AFQMC on the volume (against r²SCAN+rVV10) run on matlockite-type barium fluorochloride finished: ΔV/V (AFQMC − DFT) = 0.0 %